Ti3RuS6 [R-3] was studied in DFT-r2SCAN, where its average Bader volume per Ti atom equals 9.0 Å^3, its average Bader volume per Ru atom equals 13.9 Å^3 and its average Bader volume per S atom equals 21.7 Å^3.